CuI in Cmme / rVV10 / mass per unit volume: 5.136 g cm⁻³ / average distance from each atom to its closest neighbor: 2.508 angstrom / lattice parameter a: 5.250 angstrom / unit-cell parameter b: 7.016 angstrom / lattice parameter c: 6.687 angstrom / average nearest-neighbor distance at the 6-coordinate Cu site: 2.880 angstrom [measured: CuI (marshite, sphalerite type, F-43m): density 5.71 g/cm³ (299 K, X-ray diffraction)]
MgMoF₆ in P6₃/mmc / r2SCAN / mass per unit volume: 3.606 g cm⁻³ / average distance from each atom to its closest neighbor: 2.046 angstrom / lattice parameter a: 4.934 angstrom / lattice parameter c: 10.23 angstrom / average nearest-neighbor distance at the 12-coordinate Mg site: 2.771 angstrom
HfGeO₄ in Pmmm / r2SCAN / mass per unit volume: 7.868 g cm⁻³ / average distance from each atom to its closest neighbor: 1.959 angstrom / lattice parameter a: 3.056 angstrom / unit-cell parameter b: 6.566 angstrom / lattice parameter c: 6.629 angstrom / average nearest-neighbor distance at the 6-coordinate Ge site: 1.965 angstrom
non-crystalline As₁₀Ge₁₉Te₇₁ / r2SCAN+rVV10 (remark: a learned potential made the glass) / mass density ρm: 5.380 g cm⁻³ / modulus of elasticity: 20.103 GPa / average CN: 2.563 / average distance between bonded atoms: 2.680 angstrom / formation energy E_f: 0.078 eV per atom